Calculations on K3SbS3 (R3c) with PBE yield a unit cell volume (hexagonal axes, 42 atoms) of 1327 Å³.

With PET-MAD-S 1.6+D3(BJ) (machine-learned potential), we obtain for Hf3SiO8 (P2/m) a unit cell volume of 135.1 Å³, a number of formula units Z of 1 and a volume per atom of 11.26 Å³.

Calculations on NbTaCoSb3 (I212121) with r2SCAN yield a unit cell volume of 475.3 Å³ and a number of atoms in the cell of 24.

Calculations on Th3Ge2Se2 (Fdd2) with r²SCAN+rVV10 yield a unit cell volume of 1416 Å³ and a number of atoms in the cell of 56.

With r2SCAN, we obtain for Cu4BiNa2O8 (Ibam) a unit cell volume (Z = 4) of 732.6 Å³.

With r²SCAN+U, we obtain for VAlO3 (Pnma) a unit cell volume (Z = 4) of 177.8 Å³.

Calculations on Zr8Hf7CoO32 (I-42m) with r2SCAN yield a unit cell volume of 1077 Å³, a number of atoms in the cell of 96 and a volume per atom of 11.22 Å³.

With Stillinger-Weber (force field), we obtain for Cd8S5Se2Te (P3m1) a unit cell volume of 424.8 Å³ and a number of formula units Z of 1.

With HSE06, we obtain for TaBa2N3 (C2/c) a unit cell volume of 970.4 Å³, a number of formula units Z of 8 and a volume per atom of 20.22 Å³.

With SevenNet-l3i5 (machine-learned potential), we obtain for ordered Sr0.5Ca0.5Ag2 (Cm) a unit cell volume of 303.7 Å³ and a number of atoms in the cell of 12.

Calculations on AlY2LaO6 (Cm) with MACE-MPA-0+D3(BJ) (machine-learned potential) yield a unit cell volume of 273.8 Å³ and a number of atoms in the cell of 20.

With PBEsol, we obtain for Ge2SiCN4O2 (P1) a unit cell volume of 110.4 Å³, a number of formula units Z of 1 and a volume per atom of 11.04 Å³.

Calculations on ZnRaS2 (Cmcm) with r²SCAN+rVV10 yield a unit cell volume of 410.2 Å³ and a number of formula units Z of 4.

With r2SCAN, we obtain for CuAu3 (I4/mmm) a unit cell volume (Z = 2) of 129.2 Å³.

Calculations on Hg2Cd3ZnO6 (Cm) with HSE06 yield a unit cell volume of 345.9 Å³ and a number of atoms in the cell of 24.

With rVV10, we obtain for Sn2STe3 (P-3m1) a unit cell volume of 378.1 Å³ and a number of formula units Z of 2.